Calculated properties

## Zr<sub>4</sub>N<sub>4</sub>AtI<sub>3</sub> (Fmm2, #42)
HSE06+D3 results
unit cell volume: 1195 Å³
number of formula units Z: 4